Calculated properties

With GGA-PBEsol, we obtain for HfPdSi [Pnma] a volume of the unit cell of 188.8 Å³ and a number of formula units Z of 4.
With GGA-PBEsol, we obtain for Ga<sub>3</sub>NAs<sub>2</sub> [P3m1] a unit cell volume of 112.6 Å³ and a number of atoms in the cell of 6.
Calculations on ZnCo<sub>4</sub>Hf [F-43m] with GGA-PBEsol yield a volume of the unit cell of 292.4 Å³, a number of formula units Z of 4 and a volume per atom of 12.18 Å³.
Calculations on Hg<sub>2</sub>TeS [P-4m2] with PET-OMAD-S (machine-learned potential) yield a unit-cell volume of 119.2 Å³ and a number of atoms in the cell of 4.
With GGA-PBEsol, we obtain for AuPtNb [Cmcm] a unit cell volume of 193.0 Å³ and a number of formula units Z of 4.
Calculations on AlZnPd<sub>2</sub>Sr<sub>2</sub> [Ibam] with r²SCAN yield a cell volume of 577.0 Å³ and a number of atoms in the cell of 24.
With DFT-LDA, we obtain for LaSeCl [Pmmn] a cell volume (6 atoms) of 167.6 Å³.
Calculations on ScZr4TiSi4 [P4/m] with r²SCAN yield a unit cell volume of 182.7 Å³ and a number of formula units Z of 1.
Calculations on tantalum phosphide (TaP) [P-6m2] with GGA-PBEsol yield a unit cell volume (2 atoms) of 31.06 Å³.
Calculations on CsCdBrCl2 [P4/mmm] with r²SCAN yield a volume of the conventional unit cell (Z = 1) of 153.8 Å³.
With SevenNet-l3i5 (machine-learned potential), we obtain for Al<sub>3</sub>Y<sub>6</sub>O<sub>2</sub> [I4/mmm] a cell volume of 521.2 Å³, a number of formula units Z of 2 and a volume per atom of 23.69 Å³.
With LAK, we obtain for SnInCo [F-43m] a unit cell volume (Z = 4) of 245.0 Å³.
Calculations on AgSbS [Pmn2<sub>1</sub>] with DFT-LDA yield a conventional cell volume (Z = 2) of 132.9 Å³ and a volume per atom of 22.15 Å³.
Calculations on AlGa<sub>2</sub>AsSb<sub>2</sub> [Imm2] with r²SCAN yield a unit cell volume of 322.4 Å³ and a number of atoms in the cell of 12.
Calculations on NbGeP [P4/nmm] with PET-MAD-S 1.6 (machine-learned potential) yield a volume of the conventional unit cell of 96.43 Å³ and a number of formula units Z of 2.
Calculations on AuRbO [I4/mmm] with HSE yield a unit cell volume of 593.2 Å³ and a number of atoms in the cell of 24.